| Compound | Space group | Method | Result |
|---|---|---|---|
| Cl1 Cs2 N3 | P4/mbm | r2SCAN | unit cell volume 314.9 Å³; number of atoms in the cell 12; volume per atom 26.24 Å³ |
| rhombohedral SbI3 | - | r2SCAN+D3 | unit cell volume (hexagonal axes, 24 atoms) 1001 Å³ |
| Ba1 Ca1 | Pm-3m | r2SCAN | unit cell volume 109.3 Å³; number of formula units Z 1 |
| Hf3 Te2 Ti1 | P4mm | r2SCAN+D4 | unit cell volume 144.3 Å³; number of formula units Z 1; volume per atom 24.05 Å³ |
| Al2 Cu4 Ni1 | R-3m | SevenNet-0 (machine-learned potential) | unit cell volume (hexagonal axes) 264.2 Å³; number of atoms in the cell 21 |
| Al1 Ba4 | I4/m | PBEsol | unit cell volume 473.8 Å³; number of atoms in the cell 10 |
| Ba2 O6 Sc1 Ta1 | P4/mmm | PET-OMat-S (machine-learned potential) | unit cell volume (10 atoms) 144.2 Å³ |
| In1 Ru2 Ta1 | Fm-3m | HSE12s | unit cell volume 249.4 Å³; number of atoms in the cell 16 |
| Fe7Pt | Cmmm | MACE-MPA-0 (machine-learned potential) | unit cell volume 200.7 Å³; number of atoms in the cell 16 |
| Au1 Ba1 Ga1 | P63/mmc | r2SCAN | unit cell volume 170.8 Å³; number of atoms in the cell 6 |
| Al1 In1 Se3 | R-3c | LDA | unit cell volume (hexagonal axes, 30 atoms) 670.2 Å³ |
| O4 Rh1 V1 | I41md | r2SCAN+rVV10 | unit cell volume 241.2 Å³; number of formula units Z 4; volume per atom 10.05 Å³ |
| O32 Rb1 Sr23 Zr4 | Cmmm | r2SCAN0 | unit cell volume (120 atoms) 2078 Å³ |
| Fe1 Li2 O8 W2 | P-1 | r2SCAN+rVV10 | unit cell volume (13 atoms) 134.8 Å³ |
| wurtzite-derived Zn2PN3 | - | r2SCAN | unit cell volume 250.8 Å³; number of atoms in the cell 24; volume per atom 10.45 Å³ |
| Ga3 Ti1 Zr5 | P63/mcm | r2SCAN | unit cell volume (18 atoms) 351.0 Å³ |
| Cs2 Li1 Nb1 Se4 | Fddd | r2SCAN+rVV10 | unit cell volume 2210 Å³; number of formula units Z 8 |
| PbZrO3 | R-3c | HSE06 | unit cell volume (hexagonal axes) 422.4 Å³; number of formula units Z 6; volume per atom 14.08 Å³ |
| Cr2 Eu1 Si2 | I4/mmm | r2SCAN | unit cell volume 181.0 Å³; number of atoms in the cell 10 |
| c-BP | - | PBEsol | unit cell volume 94.33 Å³; number of formula units Z 4; volume per atom 11.79 Å³ |
| Zr6TiN7 | R-3m | LDA | unit cell volume (hexagonal axes) 473.5 Å³; number of formula units Z 3 |
| Ge1 Mg1 O4 Zn1 | I212121 | MACE-MPA-0 (machine-learned potential) | unit cell volume 353.6 Å³; number of formula units Z 4 |
| As1 F5 Tl2 | I4mm | rSCAN | unit cell volume (Z = 2) 303.2 Å³ |
| Hg1 Mg1 P4 Pb2 | I-4 | HSE06 | unit cell volume (16 atoms) 423.0 Å³ |
| Sc2 Se4 Sn1 | C2/m | r2SCAN+rVV10 | unit cell volume 365.5 Å³; number of formula units Z 2 |
| Ge3 N4 | I-43d | PBEsol | unit cell volume 315.5 Å³; number of atoms in the cell 28 |
| O2 Sn1 Sr1 | Pmmn | r2SCAN+rVV10 | unit cell volume 164.1 Å³; number of atoms in the cell 8 |
| CsCl-type RuAl | - | MS2 | unit cell volume (2 atoms) 26.43 Å³ |
| Li2 Na1 S3 | Amm2 | LDA | unit cell volume 424.9 Å³; number of atoms in the cell 24 |
| P2 Rb1 Sb1 | Fd-3m | LDA | unit cell volume (32 atoms) 1448 Å³ |
| rock-salt PbTe | - | r2SCAN | unit cell volume 277.7 Å³; number of formula units Z 4; volume per atom 34.72 Å³ |
| K2 O2 Sn1 | P212121 | r2SCAN | unit cell volume (20 atoms) 435.0 Å³ |